Simulation summary

formula	space group	functional	result
Ca2Li2CsBr7	I4/mmm	r2SCAN+rVV10	hole effective mass in the ab plane 1.4 m_e
C10H16Br2N2O2S	P-1	r2SCAN+rVV10	hole effective mass mh* at 14° to the [1−10] axis 25 m_e; hole effective mass mh* at 10° to the [110] axis 43 m_e
Na3MnIn3O8	R-3m	r2SCAN+U	hole effective mass in the ab plane 2.6 m_e
C3H8INO2	P2_1/c	r2SCAN+rVV10	mh* (∥ c) 4.1 m_e; hole mass along the b-axis 11 m_e
SnBiAgS3	P2_1/m	r2SCAN+rVV10	hole mass along the b-axis 0.30 m_e; hole effective mass mh* at 19° to the [10−1] axis 0.76 m_e; effective mass of holes at 21° to the ab-plane normal 1.6 m_e
BaCu2GeS4	P3121	r2SCAN	hole effective mass in the ab plane 0.92 m_e; mh* (∥ c) 3.9 m_e
AgCaCl4	I4_1md	r2SCAN+rVV10	hole effective mass in the ab plane 2.3 m_e; mh* (∥ c) 4.4 m_e
PtZnLa2O6	P2_1/c	r2SCAN	hole mass along the b-axis 2.0 m_e; hole eff. mass (15° from a) 2.1 m_e; effective mass of holes at 15° to the ab-plane normal 2.6 m_e
MgZn4(Se2O4)(Se2O5)2(SeO3)2	P1	r2SCAN	hole effective mass along the a axis 2.7 m_e
Ru2HgTlO8	C2/m	r2SCAN	hole eff. mass (11° from a) 1.3 m_e; hole mass along the b-axis 2.1 m_e; effective mass of holes at 11° to the ab-plane normal 6.7 m_e
MnLaBaN4	P2_1/m	r2SCAN	hole effective mass along [101] 1.9 m_e; hole mass along the b-axis 2.0 m_e; hole effective mass mh* at 15° to the [10−1] axis 21 m_e
V4O5F7	P2_1	r2SCAN+U	hole mass along the b-axis 2.7 m_e
VCaTeO6	P-31c	r2SCAN	hole effective mass in the ab plane 14 m_e; mh* (∥ c) 20 m_e
GdFeTeO6	P-31c	r2SCAN+U	hole effective mass in the ab plane 7.3 m_e; mh* (∥ c) 15 m_e
CoLuO2	R-3m	r2SCAN+U	hole effective mass in the ab plane 0.69 m_e; mh* (∥ c) 20 m_e
C15H18N2O3	P-1	r2SCAN+rVV10	hole effective mass mh* at 3° to the [1−10] axis 15 m_e
ReAgNaCl6	P-31c	r2SCAN+rVV10	hole effective mass in the ab plane 3.5 m_e; mh* (∥ c) 3.1 m_e
Li4Ni3FeP4O16	Pm	r2SCAN+U	hole effective mass along the a axis 31 m_e
BaSbO4B	Pnma	r2SCAN	hole mass along the b-axis 0.82 m_e; hole effective mass along the a axis 12 m_e; mh* (∥ c) 24 m_e
NaRbO	P4/nmm	r2SCAN	hole effective mass in the ab plane 3.5 m_e; mh* (∥ c) 6.2 m_e
BaP3	P2_1/c	r2SCAN+rVV10	hole mass along the b-axis 0.89 m_e; hole eff. mass (4° from a) 1.0 m_e; effective mass of holes at 4° to the ab-plane normal 2.1 m_e
TiAgTlF6	P3	r2SCAN	hole effective mass in the ab plane 19 m_e
BeZn3S4	R3m	r2SCAN	hole effective mass in the ab plane 0.58 m_e; mh* (∥ c) 2.8 m_e
CaH6S4O16	P-1	r2SCAN+rVV10	hole eff. mass (3° from a) 3.9 m_e; hole effective mass mh* at 19° to the [01−1] axis 28 m_e
C16H22N2	P-1	r2SCAN+rVV10	hole effective mass mh* at 7° from [010] 4.0 m_e; hole eff. mass (19° from a) 12 m_e; effective mass of holes at 9° to the ab-plane normal 26 m_e
NH4N5	Pcca	r2SCAN+rVV10	mh* (∥ c) 0.81 m_e; hole mass along the b-axis 27 m_e
V2CuTe2O10	P-1	r2SCAN	hole effective mass mh* at 16° to the [10−1] axis 7.8 m_e; hole effective mass mh* at 9° to the [1−10] axis 18 m_e; hole effective mass mh* at 9° to the [111] axis 25 m_e
ScCaTlCl6	P-31c	r2SCAN+rVV10	hole effective mass in the ab plane 0.91 m_e; mh* (∥ c) 0.81 m_e
C12H14N6O	Cc	r2SCAN+rVV10	effective mass of holes at 9° to the c-axis 7.3 m_e; effective mass of holes at 9° to the bc-plane normal 23 m_e; hole mass along the b-axis 24 m_e
Rb2CsAsF6	P2_1/c	r2SCAN	hole mass along the b-axis 3.7 m_e; hole eff. mass (8° from a) 4.8 m_e; effective mass of holes at 8° to the ab-plane normal 7.3 m_e
SnNpRb2Te4	P2/m	r2SCAN+rVV10	hole eff. mass (6° from a) 0.49 m_e; hole mass along the b-axis 1.6 m_e; effective mass of holes at 6° to the ab-plane normal 5.0 m_e
C10H14ClN3O2	Cc	r2SCAN+rVV10	hole eff. mass (4° from a) 1.4 m_e; effective mass of holes at 4° to the ab-plane normal 14 m_e